Computed values

Compound & Symmetry & Theory & Remark & Result \\
\hline
Sc$_{4}$Sb$_{3}$Se & Pm$\bar{3}$m & r2SCAN+SOC & - & unit-cell volume 194.1 Å³; number of formula units Z 1; volume per atom 24.26 Å³ \\
dicopper selenide & P4$_{3}$2$_{1}$2 & DFT-HSE06 & - & unit-cell volume (Z = 4) 204.1 Å³ \\
iron palladium & R$\bar{3}$m & MEAM (force field) & - & unit-cell volume (hexagonal axes, 6 atoms) 82.11 Å³; volume per atom 13.69 Å³ \\
ZrTiC & Pmmn & DFT-r2SCAN & - & unit-cell volume 91.80 Å³; number of atoms in the cell 6 \\
Cd$_{3}$BiClI$_{2}$ & Pm & r2SCAN+D4+SOC & - & unit-cell volume 262.3 Å³; number of formula units Z 1 \\
Ag$_{2}$IBr & P4/mmm & DFT-r2SCAN & - & unit-cell volume 106.0 Å³; number of atoms in the cell 4 \\
Y$_{2}$IrSi$_{2}$ & P4/mbm & r2SCAN-L & - & unit-cell volume (Z = 2) 188.9 Å³; volume per atom 18.89 Å³ \\
MgAl$_{2}$Se$_{4}$ & Fd$\bar{3}$m & PET-MAD-S 1.6 (machine-learned potential) & - & unit-cell volume 1243 Å³; number of formula units Z 8; volume per atom 22.20 Å³ \\
SrPt$_{6}$P$_{2}$ & Pa$\bar{3}$ & DFT-r2SCAN & - & unit-cell volume 617.8 Å³; number of atoms in the cell 36; volume per atom 17.16 Å³ \\
NbMo$_{2}$Si$_{6}$ & C222 & DFT-r2SCAN & - & unit-cell volume 246.5 Å³; number of atoms in the cell 18 \\
Mn$_{2}$Ga$_{2}$Se$_{5}$ & P$\bar{3}$m1 & rVV10 & not the ground state & unit-cell volume (Z = 1) 213.9 Å³; volume per atom 23.77 Å³ \\
Ag$_{4}$SeF$_{2}$ & I4/mmm & SevenNet-l3i5 (machine-learned potential) & - & unit-cell volume (Z = 2) 314.2 Å³ \\
Mg$_{2}$Rh$_{6}$C & Fm$\bar{3}$m & DFT-r2SCAN & - & unit-cell volume (36 atoms) 485.6 Å³ \\
Cd$_{2}$ZnSSe$_{2}$ & P3m1 & DFT-r2SCAN & - & unit-cell volume 153.4 Å³; number of atoms in the cell 6 \\
Hg$_{3}$ZnS$_{2}$Te$_{2}$ & Amm2 & Stillinger-Weber (force field) & - & unit-cell volume (16 atoms) 442.4 Å³; volume per atom 27.65 Å³ \\
BaCu$_{8}$P$_{4}$ & I4/m & DFT-r2SCAN & - & unit-cell volume (Z = 2) 394.7 Å³ \\
SnSiTe$_{3}$ & C2/m & r2SCAN+rVV10 & - & unit-cell volume 676.2 Å³; number of formula units Z 4; volume per atom 33.81 Å³ \\
Sn3S5Se & P3m1 & r2SCAN+D3(BJ) & - & unit-cell volume (9 atoms) 205.9 Å³ \\
molybdenum monophosphide & I4$_{1}$md & PET-OMat-S (machine-learned potential) & - & unit-cell volume 116.3 Å³; number of atoms in the cell 8 \\
BaSr$_{2}$Cl$_{6}$ & P$\bar{6}$ & DFT-PBEsol & - & unit-cell volume 230.8 Å³; number of atoms in the cell 9; volume per atom 25.64 Å³ \\
Pb$_{2}$HgS$_{3}$ & C2/m & DFT-PBEsol & - & unit-cell volume (12 atoms) 293.6 Å³ \\
Li$_{2}$SnN$_{2}$ & P$\bar{3}$m1 & DFT-r2SCAN & - & unit-cell volume (Z = 1) 49.95 Å³ \\
Co$_{3}$Ga$_{2}$Ge$_{2}$ & R$\bar{3}$m & DFT-r2SCAN & - & unit-cell volume (hexagonal axes) 268.8 Å³; number of formula units Z 3 \\
Zr$_{2}$Y & R$\bar{3}$m & DFT-PBEsol & - & unit-cell volume (hexagonal axes) 222.7 Å³; number of formula units Z 3 \\